We ran GGA-PBEsol on AuPAs (space group P3m1) and found that its conventional cell volume is 52.26 Å³ and its number of formula units Z is 1.
When Na4Cl3Br (space group Pm-3m) is calculated with PET-MAD-S 1.6 (machine-learned potential), the unit-cell volume is 184.9 Å³ and the number of formula units Z is 1.